Computed values

* trigonal Ti₃NbAl₂ (P3̄m1, No. 164): r2SCAN meta-GGA unit-cell volume 99.36 Å³, number of atoms in the cell 6
* hexagonal zinc tin nitride (ZnSnN₂) (P6̄m2, No. 187): MACE-MPA-0 (machine-learned potential) unit-cell volume (Z = 1) 52.50 Å³